- SnNiAuIn [P3m1, no. 156], -0.75% biaxial strain in the (11-20) plane: PBEsol+DMFT electronic specific heat coefficient 5.296 mJ/(mol K²)